DFT results

K3V3O8 (P-3m1) by PBEsol+DMFT at 600 K -> magnetic ions' share of the states at the poorer edge of the gap by DMFT, taken as 0 if there is no gap or a wide band sets it 74 %